{"compound": "LuAu3In2", "space_group": "P-3m1", "method": "r2SCAN", "cell volume V (6 atoms) [Å³]": 122.3, "volume per atom [Å³]": 20.38}
{"compound": "SbAlCl6", "space_group": "C2/m", "method": "HSE06+D3", "unit-cell volume [Å³]": 1033, "number of formula units Z": 4}
{"compound": "HfTi3CN", "space_group": "Amm2", "method": "r2SCAN", "unit cell volume [Å³]": 161.5, "number of atoms in the cell": 12, "volume per atom [Å³]": 13.46}
{"compound": "D03 Fe3Si", "method": "MACE-MPA-0 (machine-learned potential)", "unit-cell volume [Å³]": 179.2, "number of atoms in the cell": 16}
{"compound": "Ti2NbAl9", "space_group": "Fmmm", "method": "PBEsol", "unit-cell volume [Å³]": 749.0, "number of formula units Z": 4}
{"compound": "Na2CoSnI6", "space_group": "R3", "method": "MACE-MPA-0 (machine-learned potential)", "cell volume V (hexagonal axes, Z = 3) [Å³]": 1100}
{"compound": "SC16 GaAs", "space_group": "Pa-3", "method": "GFN1-xTB (tight binding)", "unit cell volume [Å³]": 353.2, "number of formula units Z": 8, "volume per atom [Å³]": 22.08}
{"compound": "Ir8Co", "space_group": "I4/mmm", "method": "PBEsol", "unit cell volume [Å³]": 245.8, "number of atoms in the cell": 18}
{"compound": "Ba2PbBr3I3", "space_group": "P-62c", "method": "r2SCAN", "cell volume V (Z = 2) [Å³]": 649.9}
{"compound": "Al3P2As", "space_group": "Cm", "method": "PBEsol", "cell volume V [Å³]": 511.3, "number of atoms in the cell": 24}
{"compound": "RuCoAl2", "space_group": "I4/mmm", "method": "MS2", "unit cell volume (Z = 4) [Å³]": 197.0}
{"compound": "BaAuC6", "space_group": "R3m", "method": "r²SCAN+rVV10", "volume of the conventional unit cell (hexagonal axes) [Å³]": 1383, "number of formula units Z": 12}
{"compound": "LaPb2Bi2", "space_group": "Cmcm", "method": "r2SCAN", "unit-cell volume (20 atoms) [Å³]": 641.8, "volume per atom [Å³]": 32.09}
{"compound": "Ti2MnSe3S3", "space_group": "Cm", "method": "r²SCAN+rVV10", "unit cell volume (18 atoms) [Å³]": 367.0, "volume per atom [Å³]": 20.39}
{"compound": "BaSrHfNbO6", "space_group": "F-43m", "method": "PBEsol", "unit cell volume (Z = 4) [Å³]": 544.5}
{"compound": "Ca2MgAsN", "space_group": "P4/mmm", "method": "r2SCAN", "unit-cell volume [Å³]": 95.76, "number of formula units Z": 1, "volume per atom [Å³]": 19.15}